Calculated properties

[r²SCAN] cubic AgAlScZn (space group F-43m): volume of the unit cell = 270.4 Å³, number of atoms in the cell = 16
[ωB97X] cubic F6IrLiRb2 (space group Fm-3m): unit cell volume = 573.3 Å³, number of formula units Z = 4
[r²SCAN] rhombohedral C4NbTa3 (space group R-3m): unit-cell volume (hexagonal axes) = 267.6 Å³, number of formula units Z = 3
[HSE06] monoclinic I5Na4Rb (space group C2/m): volume of the unit cell (20 atoms) = 751.1 Å³
[SevenNet-0 (machine-learned potential)] orthorhombic Co2NbRu4Ti (space group Pmm2): unit cell volume (Z = 1) = 110.4 Å³, volume per atom = 13.79 Å³
[PBE0] CrB-type ScSi (space group Cmcm): volume of the unit cell (Z = 4) = 143.4 Å³, volume per atom = 17.92 Å³
[r²SCAN] Zn6Te5Se (space group I222): unit cell volume (24 atoms) = 600.1 Å³
[WC] tetragonal CoNi2Zn (space group P4/mmm): conventional cell volume (4 atoms) = 44.14 Å³